Simulation summary

According to r2SCAN, ScMgCo in Cmcm has a resistivity times mean free path along worst axis of 19.8 ×10⁻¹⁶ Ω m² and a spin polarisation of current of 45 %. According to r2SCAN, La2AuZn5 in Cmcm has a resistivity times mean free path along worst axis of 31.5 ×10⁻¹⁶ Ω m². At the r2SCAN level, intermetallic Ti₃Rh₂IrGa₃ in P-62m shows a resistivity times mean free path along worst axis of 50.3 ×10⁻¹⁶ Ω m² and a spin polarisation of current of 7 %. According to r2SCAN, LaNiSi in P21/c has a resistivity times mean free path along worst axis of 27.7 ×10⁻¹⁶ Ω m². At the r2SCAN level, Hf3Fe2Ag in P4/mmm shows a resistivity times mean free path along worst axis of 101 ×10⁻¹⁶ Ω m². At the r2SCAN level, intermetallic Ba₂Ir₃ZnSn₄ in P-4m2 shows a resistivity times mean free path along worst axis of 37.0 ×10⁻¹⁶ Ω m². At the r2SCAN level, thulium aluminum germanide (TmAlGe) in Cmcm shows a resistivity times mean free path along worst axis of 28.8 ×10⁻¹⁶ Ω m². At the r2SCAN level, intermetallic Ti₄Co₃Ni in R-3m shows a resistivity times mean free path along worst axis of 14.8 ×10⁻¹⁶ Ω m² and a spin polarisation of current of 59 %. At the r2SCAN level, intermetallic ScPd₁₂Sn₃ in P4/mmm shows a resistivity times mean free path along worst axis of 65.3 ×10⁻¹⁶ Ω m². At the r2SCAN level, MgIrAs in Pnma shows a resistivity times mean free path along worst axis of 34.0 ×10⁻¹⁶ Ω m². At the r2SCAN level, intermetallic Pd₂PtAu₆ in C2/m shows a resistivity times mean free path along worst axis of 14.6 ×10⁻¹⁶ Ω m². At the r2SCAN level, yttrium nickel germanide (Y₃Ni₂Ge₄) in C2/m shows a resistivity times mean free path along worst axis of 40.9 ×10⁻¹⁶ Ω m². At the r2SCAN+rVV10 level, Ni3Se4 in R-3m shows a resistivity times mean free path along worst axis of 29.9 ×10⁻¹⁶ Ω m². At the r2SCAN level, NiPt2 in C2/m shows a resistivity times mean free path along worst axis of 22.6 ×10⁻¹⁶ Ω m². At the r2SCAN level, ZrCoCuSi2 in I-4m2 shows a resistivity times mean free path along worst axis of 40.6 ×10⁻¹⁶ Ω m². According to r2SCAN, Co4Si5 in P21/m has a resistivity times mean free path along worst axis of 91.8 ×10⁻¹⁶ Ω m². At the r2SCAN level, intermetallic Sr₂Rh₃PdSn₄ in P-4m2 shows a resistivity times mean free path along worst axis of 33.6 ×10⁻¹⁶ Ω m². According to r2SCAN, intermetallic VNiRh₆ in I4/mmm has a resistivity times mean free path along worst axis of 12.9 ×10⁻¹⁶ Ω m². According to r2SCAN, tantalum zinc aluminum carbide (Ta₄ZnAlC₂) in P-6m2 has a resistivity times mean free path along worst axis of 28.1 ×10⁻¹⁶ Ω m². At the r2SCAN level, MgHfCuIn in P4mm shows a resistivity times mean free path along worst axis of 16.5 ×10⁻¹⁶ Ω m² and a spin polarisation of current of -9 %. According to r2SCAN, Co3Rh2Ir4 in C2/m has a resistivity times mean free path along worst axis of 11.4 ×10⁻¹⁶ Ω m² and a spin polarisation of current of -9 %. At the r2SCAN level, intermetallic Mg₂AuGa₈ in P4/mmm shows a resistivity times mean free path along worst axis of 11.3 ×10⁻¹⁶ Ω m². According to r2SCAN, manganese cobalt indium carbide (Mn₂CoInC) in P4/mmm has a resistivity times mean free path along worst axis of 20.5 ×10⁻¹⁶ Ω m² and a spin polarisation of current of -2 %. According to r2SCAN+rVV10, mercury gallium bromide (Hg₃GaBr) in C2 has a resistivity times mean free path along worst axis of 71.8 ×10⁻¹⁶ Ω m².